Q: What does r²SCAN+rVV10 give for KGe2Te4 (space group Cm, monoclinic)?
A: The avg. Bader vol. (K) is 23.2 Å³, the avg. Bader vol. (Ge) is 22.1 Å³ and the avg. Bader vol. (Te) is 45.6 Å³.

Q: What does r2SCAN give for La2Rh3PdGa4 (space group P-4m2, tetragonal)?
A: The real part of the dielectric constant at a wavelength of 633 nm is 0.11 and the imaginary part of the relative permittivity at 633 nm is 17.

Q: What does MACE-MPA-0 (machine-learned potential) give for YS2 (space group Immm)?
A: The formation energy per atom is -1.7 eV/atom.

Task: estimate the r2SCAN result for Y2RuSnSi (space group C2/m, monoclinic).
Answer: real part of the dielectric constant at a wavelength of 633 nm 7.3 and imaginary part of the relative permittivity at 633 nm 15